Calculations on EuO(OH) (space group No. 31) with DFT (r2SCAN) yield a largest local moment of 5.98 μ_B, a Js of 1.50 T and a FM stabilisation energy against the most favourable competing order of 3 meV per magnetic atom.
Calculations on GdSbTe (space group No. 129) with DFT (r2SCAN) yield a largest local moment of 7.07 μ_B, a Js of 0.00 T, a modulus of the electron spin polarization P(EF) of 0.0 % and a FM stabilisation energy against the most favourable competing order of -6 meV per magnetic atom.
With r2SCAN+U, we obtain for Ca3Mn2O5 (space group No. 12) a largest local moment of 4.30 μ_B, a Js of 0.00 T and a FM stabilisation energy against the most favourable competing order of -14 meV per magnetic atom.
With DFT (r2SCAN), we obtain for Na2CrOsO6 (space group R-3) a largest local moment of 2.02 μ_B, a Js of 0.22 T, a modulus of the electron spin polarization P(EF) of 74 % and a FM stabilisation energy against the most favourable competing order of 37 meV per magnetic atom.